compound & symmetry & theory & remark & result \\
\hline
LaMnAlO4 & P1 & r2SCAN+U & the magnetic order is undecided & maximum on-site magnetic moment 4.21 μB; magnetization 0.08 T; energy change from FM to the most stable non-FM ordering -72 meV per magnetic atom \\
monoclinic Na$_{4}$BeCl$_{6}$ & Cc, No. 9 & r2SCAN+rVV10 & - & Cl 3p PDOS per atom integrated over occupied states 5.6; centroid of the occupied Cl 3p PDOS (E$_{VBM}$ = 0) -1.01 eV \\
monoclinic LaMgFeSnO$_{6}$ & Pc, No. 7 & r2SCAN+U & - & electron effective mass for density of states calculations 21 m0; effective density of states in the conduction band at 300 K 2.4e+21 per cm³; ΔE to next CB (same spin) 0.00 eV; effective hole mass 3.9 m0; hole density-of-states effective mass 3.8 m0; N$_{V}$ (300 K) 1.8e+20 per cm³ \\
Lu2Pt3Pd3 & Pmmm & PBEsol & doubtful: two programs disagree under PBEsol & index of refraction n for 193 nm light 1.262 \\